LiAg2PCl6 (R3, rhombohedral) was studied in r²SCAN, where its unit cell volume (hexagonal axes) equals 980.5 Å³ and its number of atoms in the cell equals 30. the aluminum indium gold oxide AlIn2AuO6 (P-1, triclinic) was studied in r2SCAN0+SOC, where its cell volume equals 109.8 Å³ and its number of formula units Z equals 1. Within r²SCAN, the lithium rhodium hydride Li4RhH5 (I4/m, tetragonal) is found to have a volume of the unit cell of 158.4 Å³ and a number of atoms in the cell of 20. B2AsSb (R3m, rhombohedral) was studied in MACE-MPA-0 (machine-learned potential), where its unit-cell volume (hexagonal axes, Z = 3) equals 194.4 Å³. Within GGA-PBE, intermetallic CoRu (Pm-3m, cubic) is found to have a volume of the conventional unit cell of 25.11 Å³ and a number of formula units Z of 1. Within GGA-PBEsol, TaW2MoN4 (P-3m1) is found to have a cell volume V (8 atoms) of 80.66 Å³. Within r²SCAN, intermetallic ZnPt2In (Pmm2, orthorhombic) is found to have a volume of the conventional unit cell of 64.18 Å³, a number of atoms in the cell of 4 and a volume per atom of 16.04 Å³. intermetallic Ti5Mn10Al27Pb5 (P4mm, tetragonal) was studied in r²SCAN, where its unit cell volume (47 atoms) equals 782.1 Å³ and its volume per atom equals 16.64 Å³. NaPuH2Br8 (P-1, triclinic) was studied in r2SCAN+rVV10, where its cell volume (Z = 1) equals 352.4 Å³. the sodium thallium mercury chloride Na2TlHgCl6 (R3, rhombohedral) was studied in r2SCAN+rVV10, where its volume of the conventional unit cell (hexagonal axes, 30 atoms) equals 779.1 Å³. the strontium palladium copper nitride Sr2PdCuN (P4/mmm, tetragonal) was studied in r²SCAN, where its volume of the unit cell (5 atoms) equals 103.7 Å³. Within GGA-PBEsol, titanium(IV) nitride (R-3m, rhombohedral) is found to have a unit cell volume (hexagonal axes) of 203.4 Å³ and a number of atoms in the cell of 21. Within HSE, the mercury lead tin telluride HgPb2Sn2Te5 (Imm2, orthorhombic) is found to have a unit cell volume of 643.8 Å³, a number of formula units Z of 2 and a volume per atom of 32.19 Å³. intermetallic HfTaGa6 (P4/mmm, tetragonal) was studied in r2SCAN+rVV10, where its unit cell volume (8 atoms) equals 127.7 Å³. In2B5P3As4 (R3m, rhombohedral) was studied in PET-OMAD-S (machine-learned potential), where its cell volume V (hexagonal axes, 42 atoms) equals 673.3 Å³. W3Te5S (Cm, monoclinic) was studied in r2SCAN+rVV10, where its volume of the unit cell (18 atoms) equals 446.7 Å³. the rubidium silver iron fluoride RbAgFeF6 (I-4m2, tetragonal) was studied in r2SCAN+U, where its conventional cell volume (Z = 2) equals 291.1 Å³. Co2Pt3Al5 (Cmmm) was studied in GGA-PBEsol, where its cell volume (Z = 2) equals 264.2 Å³. PbAs2O6 (P-31m, trigonal) was studied in PET-OMat-S (machine-learned potential), where its unit cell volume equals 119.3 Å³ and its number of formula units Z equals 1. Within revTPSS, PbTiO2S (Amm2, orthorhombic) is found to have a volume of the unit cell of 155.6 Å³ and a number of formula units Z of 2. Li2ZrTeO6 (R3, rhombohedral) was studied in r2SCAN+D3(BJ)-ATM+SOC, where its unit cell volume (hexagonal axes) equals 318.6 Å³, its number of atoms in the cell equals 30 and its volume per atom equals 10.62 Å³. jeppeite (potassium hexatitanate) was studied in AM05, where its unit-cell volume (Z = 2) equals 530.9 Å³ and its volume per atom equals 12.64 Å³. Within r²SCAN, the copper aluminum silicide CuAlSi (P63/mmc, hexagonal) is found to have a unit cell volume of 83.22 Å³ and a number of formula units Z of 2. Within r²SCAN, intermetallic CaIn2Sn (P4/mmm, tetragonal) is found to have a cell volume V of 104.3 Å³ and a number of formula units Z of 1. Within r²SCAN, ScRu4Ga4 (I4mm) is found to have a cell volume V (Z = 2) of 257.9 Å³. Within PET-OMAD-S (machine-learned potential), Li4Ba2As3P (Amm2) is found to have a unit cell volume (20 atoms) of 417.4 Å³ and a volume per atom of 20.87 Å³. Within PET-OMAD-S (machine-learned potential), BaNaAl8 (Cmmm) is found to have a unit-cell volume (Z = 2) of 441.7 Å³. Os2FeO6 (P21/c) was studied in PBE+U, where its unit-cell volume equals 197.3 Å³, its number of formula units Z equals 2 and its volume per atom equals 10.96 Å³. Al3GaSb2Bi2 (C2, monoclinic) was studied in PET-OMat-S+D3(BJ) (machine-learned potential), where its unit cell volume (16 atoms) equals 489.5 Å³. calcium fluoride (Fm-3m, cubic) was studied in GGA-PBE, where its cell volume (Z = 4) equals 169.7 Å³ and its volume per atom equals 14.14 Å³. Within r2SCAN+rVV10, the molybdenum telluride MoTe3 (P21/c, monoclinic) is found to have a volume of the conventional unit cell (32 atoms) of 888.6 Å³ and a volume per atom of 27.77 Å³. Within r2SCAN+rVV10, cesium hexafluoroniobate (R-3, rhombohedral) is found to have a unit cell volume (hexagonal axes, Z = 3) of 411.1 Å³ and a volume per atom of 17.13 Å³.